Computed values

## Sr2CuO3 (distrontium copper trioxide) (Immm, No. 71), -2% biaxial strain in the (010) plane
r²SCAN results
lowest optical phonon at the zone centre (negative if imaginary): 123.8 cm⁻¹

## Rb2CrCl4 (I4/mmm)
GGA-PBEsol results
lowest optical phonon at the zone centre (negative if imaginary): 54.23 cm⁻¹

## Co2AlSi2 (P-3m1, No. 164), +2% biaxial strain in the (0001) plane
r²SCAN results
lowest optical phonon at the zone centre (negative if imaginary): 204.1 cm⁻¹

## MgCdSSe (P4/mmm, No. 123)
GGA-PBEsol results
lowest optical phonon at the zone centre (negative if imaginary): 62.68 cm⁻¹

## V3S2 (I4/mmm)
rVV10 results
lowest optical phonon at the zone centre (negative if imaginary): 80.68 cm⁻¹

## In5Al2P4As3 (R3m), +0.8% biaxial strain in the (0001) plane
GGA-PBEsol results
lowest optical phonon at the zone centre (negative if imaginary): 28.93 cm⁻¹

## In6GaAs7 (R3m, No. 160)
PET-MAD-S 1.6 (machine-learned potential) results
lowest optical phonon at the zone centre (negative if imaginary): 24.43 cm⁻¹
mean lattice thermal conductivity at 300 K: 15.11 W/(m K)
lattice thermal conductivity across the c axis at 300 K: 15.14 W/(m K)
lattice thermal conductivity along the c axis at 300 K: 15.06 W/(m K)
mean lattice thermal conductivity at 300 K with a single isotope of each element: 15.15 W/(m K)

## CaZr2Ni2 (I4/mmm)
HSE06 results
lowest optical phonon at the zone centre (negative if imaginary): 120.8 cm⁻¹

## InAl2Bi3 (Imm2, No. 44)
GGA-PBEsol results
remark: metallic, and in good metals electrons carry most of the heat; the lattice part leaves out scattering by electrons, so may be too high
lowest optical phonon at the zone centre (negative if imaginary): 29.76 cm⁻¹
mean lattice thermal conductivity at 300 K: 6.225 W/(m K)
mean lattice thermal conductivity at 300 K with a single isotope of each element: 6.227 W/(m K)

## Ti3RePt2 (P4/mmm, No. 123)
r²SCAN results
lowest optical phonon at the zone centre (negative if imaginary): 77.15 cm⁻¹

## CaTe (calcium monotelluride) (P63/mmc, No. 194), +0.5% uniaxial strain along [1-100]
r²SCAN results
lowest optical phonon at the zone centre (negative if imaginary): 84.42 cm⁻¹
mean lattice thermal conductivity at 300 K: 4.887 W/(m K)
lattice thermal conductivity across the c axis at 300 K: 4.582 W/(m K)
lattice thermal conductivity along the c axis at 300 K: 5.498 W/(m K)
mean lattice thermal conductivity at 300 K with a single isotope of each element: 5.038 W/(m K)

## In2GaAl2Sb5 (R3m, No. 160)
r²SCAN results
lowest optical phonon at the zone centre (negative if imaginary): 29.57 cm⁻¹

## rock salt tin(II) selenide, -3% uniaxial strain along [111]
LDA results
lowest optical phonon at the zone centre (negative if imaginary): 41.34 cm⁻¹

## Ca2PdAu (Fm-3m, No. 225), -0.5% biaxial strain in the (110) plane
SOGGA results
lowest optical phonon at the zone centre (negative if imaginary): 57.36 cm⁻¹

## half-Heusler TiIrAs (F-43m), at 4 GPa
GGA-PBEsol results
lowest optical phonon at the zone centre (negative if imaginary): 213.8 cm⁻¹

## NbIr (P4/mmm)
LDA results
lowest optical phonon at the zone centre (negative if imaginary): 153.3 cm⁻¹